DFT results

Na₂TlIrF₆ (R3, #146) was studied in r²SCAN, where its unit cell volume (hexagonal axes) equals 439.5 Å³ and its number of atoms in the cell equals 30.
Within r²SCAN, Ag₁₆Mg₈InGa₇F₅₆ (C2/m, #12) is found to have a unit cell volume of 2293 Å³ and a number of formula units Z of 2.
Within r2SCAN+rVV10, SmBr₂F (R3m, #160) is found to have a unit cell volume (hexagonal axes) of 297.4 Å³ and a number of atoms in the cell of 12.
Within GGA-PBE, InGaPBi (P3m1, #156) is found to have a unit cell volume of 118.4 Å³ and a number of atoms in the cell of 4.